When LiAu3 (space group Pm-3m) is calculated with r2SCAN, the formation energy from the elements is -0.37 eV per atom.
When amorphous Si0.77B0.23O0.79N0.73 is calculated with r2SCAN+rVV10 (remark: a learned potential made the glass), the vibrational specific heat (harmonic, T = 100 K) is 0.215 J/g·K, the vibrational specific heat (harmonic, T = 150 K) is 0.370 J/g·K, the vibrational specific heat (harmonic, T = 200 K) is 0.510 J/g·K, the vibrational specific heat (harmonic, T = 250 K) is 0.632 J/g·K, the vibrational specific heat (harmonic, T = 300 K) is 0.738 J/g·K and the vibrational specific heat (harmonic, T = 400 K) is 0.900 J/g·K.